compound & method & remark & insulator density [g/cm³] & insulator's optical permittivity \\
\hline
Ga$_{0.7}$Nb$_{0.3}$O$_{1.8}$/ML MoS$_2$ insulator-semiconductor interface & r2SCAN & a learned potential made the glass; this method failed its lab check & 4.280 & 3.360 \\